DFT results

* trigonal BaFeO6Sb (P312): r2SCAN meta-GGA (remark: another spin order may be lower) net moment 3.00 μB/formula unit
* cubic GeMnNiRh (F-43m): revTPSS net moment 4.22 μB/formula unit